Crystal, Symmetry, Functional, Volume per atom [Å³ per atom]
Mg3Y3RhSi2, #189, r2SCAN meta-GGA, 21.2